Computed values

Q: What does r2SCAN+rVV10 give for C3H8NaO6P (space group P21/c)?
A: The energy above hull is 176 meV/atom, the cohesive energy is 4.37 eV/atom and the density is 1.86 g/cm³.

Q: What does r2SCAN give for Rb2NaMg2H7 (space group I4/mmm)?
A: The energy above hull is 29 meV/atom, the cohesive energy is 2.16 eV/atom and the density is 2.35 g/cm³.

Q: What does r2SCAN+U+rVV10 give for CsFe2Cl6 (space group C2)?
A: The energy above hull is 105 meV/atom and the density is 2.61 g/cm³.

Task: estimate the r2SCAN result for GaCmO3 (space group Pnma).
Answer: energy above hull 15 meV/atom, cohesive energy 5.86 eV/atom, density 10.52 g/cm³, net moment 0.00 μB per formula unit and formation energy with spin-orbit coupling -2.817 eV/atom

Q: What does r2SCAN give for SrZnOTe (space group Cmc21)?
A: The energy above hull is 47 meV/atom, the cohesive energy is 3.89 eV/atom, the density is 5.19 g/cm³ and the formation energy with spin-orbit coupling is -1.787 eV/atom.

Q: What does r2SCAN+U give for Ba3Sc2NpO9 (space group P-3m1)?
A: The energy above hull is 0.0 meV/atom and the density is 6.59 g/cm³.

Q: What does r2SCAN give for Ba3MgRhO6 (space group R-3c)?
A: The energy above hull is 0.0 meV/atom, the cohesive energy is 5.19 eV/atom and the density is 6.28 g/cm³.

Task: estimate the r2SCAN+rVV10 result for Na3AcBi2Se6 (space group C2/m).
Answer: energy above hull 1 meV/atom, cohesive energy 3.62 eV/atom, density 5.96 g/cm³ and formation energy with spin-orbit coupling -1.185 eV/atom

Task: estimate the r2SCAN+U result for Li6Cr2O7 (space group P-1).
Answer: energy above hull 25 meV/atom and density 3.26 g/cm³

Q: What does r2SCAN give for Zr(PO4)F (space group C2/c)?
A: The energy above hull is 7 meV/atom, the cohesive energy is 6.22 eV/atom and the density is 3.51 g/cm³.

Task: estimate the r2SCAN+rVV10 result for C14H13CoNO7 (space group P-1).
Answer: energy above hull 160 meV/atom, cohesive energy 5.13 eV/atom and density 1.88 g/cm³

Task: estimate the r2SCAN+rVV10 result for Cs3Ca2CdCl9 (space group P-3m1).
Answer: energy above hull 0.0 meV/atom, cohesive energy 3.74 eV/atom and density 3.35 g/cm³